* trigonal intermetallic Ta2W [P-3m1]: r²SCAN cell volume V 51.68 Å³, number of formula units Z 1, volume per atom 17.23 Å³
* monoclinic Y3In5S12 (yttrium indium sulfide) [P2_1/m]: r2SCAN+rVV10 cell volume V 890.0 Å³, number of formula units Z 2
* orthorhombic Al3As2Sb [Pmn2_1]: PET-OMAD-S+D3(BJ) (machine-learned potential) cell volume V (12 atoms) 288.7 Å³
* monoclinic MgZnBiSbN4 [Pc]: PBEsol cell volume V 236.2 Å³, number of formula units Z 2
* triclinic Pb(AsF6)F [P-1]: r2SCAN+rVV10 cell volume V (18 atoms) 228.4 Å³
* Y2AuSe [Cmcm]: r²SCAN cell volume V 386.6 Å³, number of atoms in the cell 16
* RuAg [P-6m2]: PBE cell volume V 31.51 Å³, number of formula units Z 1
* tetragonal CdSn4O5 (cadmium tin oxide) [I-4m2]: PBEsol cell volume V (20 atoms) 367.6 Å³, volume per atom 18.38 Å³